Computed values

With HSE06+D3, we obtain for C₃H₅AuClN in #11 (at a pressure of 2 GPa) a V/N of 11.2 Å^3/atom.
Calculations on AgNa₂LiI₄ in #121 with GW (G0W0 from PBEsol) yield a calculated bandgap energy of 4.83 eV.
With rVV10, we obtain for a freestanding sheet of PtSe₂ in #166 (2-layer-thick film) an energy of cleavage of 0.53 J m⁻².
Calculations on GaBe₂CsF₈ in #166 with r2SCAN shifted to the HSE06 gap yield a long-wavelength refractive index of 1.37, an optical permittivity ε_opt of 1.87, an index of refraction n for 589 nm light of 1.37, a birefringence in the long-wavelength limit of 0.003, a 589 nm birefringence of 0.003 and a ν_d of 110.